RbTlHfSe3 (P21/m) by r²SCAN+rVV10 => cell volume V 349.3 Å³, number of atoms in the cell 12
rock-salt BaTe (Fm-3m) by GGA-PBE => cell volume V (8 atoms) 356.2 Å³, volume per atom 44.53 Å³
α-CTa2 (P-3m1) by GGA-PBEsol => cell volume V (Z = 1) 40.89 Å³
CuInTe2 (copper indium telluride) (R3m) by PET-MAD-S 1.6 (machine-learned potential) => cell volume V (hexagonal axes) 361.7 Å³, number of atoms in the cell 12
ZnHg8S3Te6 (P31m) by GGA-PBE => cell volume V (18 atoms) 585.0 Å³
VCr2As3 (P63/mcm) by r²SCAN => cell volume V 200.2 Å³, number of atoms in the cell 12, volume per atom 16.68 Å³
CoPd (P-3m1) by MACE-MPA-0 (machine-learned potential) => cell volume V 53.34 Å³, number of formula units Z 2
AlB5P6 (Amm2) by GFN1-xTB (tight binding) => cell volume V 422.1 Å³, number of formula units Z 2
HfNb5Pd4Al6 (Amm2) by r²SCAN => cell volume V 545.6 Å³, number of atoms in the cell 32
Cs2MgTiTe4 (I-42m) by GGA-PBEsol => cell volume V (Z = 2) 588.6 Å³
MnCo (P4/mmm) by GGA-PBEsol => cell volume V 20.65 Å³, number of formula units Z 1, volume per atom 10.33 Å³
Mg2GaGe (Amm2) by SCAN => cell volume V 156.0 Å³, number of atoms in the cell 8
MgAu2S2 (I41/amd) by r²SCAN+rVV10 => cell volume V 408.2 Å³, number of atoms in the cell 20
KLi2AsBr6 (R-3) by PET-OMAD-S (machine-learned potential) => cell volume V (hexagonal axes) 903.7 Å³, number of formula units Z 3
BAlSb2 (P3m1) by GGA-PBEsol => cell volume V 278.4 Å³, number of atoms in the cell 12
ScAgIn2 (Pm-3m) by GGA-PBEsol => cell volume V 329.2 Å³, number of atoms in the cell 16, volume per atom 20.58 Å³
L12 LiAl3 by GGA-PBEsol => cell volume V 64.11 Å³, number of formula units Z 1
CuAlSSe (Pmm2) by r²SCAN => cell volume V (Z = 1) 79.39 Å³
Ag6AsPSe8 (Pm) by GGA-PBEsol => cell volume V (16 atoms) 379.9 Å³, volume per atom 23.74 Å³
InTl2GaSe4 (P2/m) by GGA-PBEsol => cell volume V 199.5 Å³, number of atoms in the cell 8
Ba2CaSeO6 (Fm-3m) by r²SCAN => cell volume V 552.0 Å³, number of formula units Z 4
Li2ZnAl2O5 (P21) by r²SCAN => cell volume V (20 atoms) 208.0 Å³
Mg3Zn4S5Se2 (R3m) by MACE-MPA-0 (machine-learned potential) => cell volume V (hexagonal axes) 947.9 Å³, number of atoms in the cell 42
YFeSi (P4/nmm) by r²SCAN => cell volume V (6 atoms) 105.4 Å³